When Cu12Fe17RuO40 [P-1, #2] is calculated with r²SCAN, the net magnetic moment per f.u. is 0.00 μB.

We ran HSE12 on copper(II) niobate (CuNb2O6) [P4_2/mnm, #136] and found that its net magnetic moment per f.u. is 1.00 μB.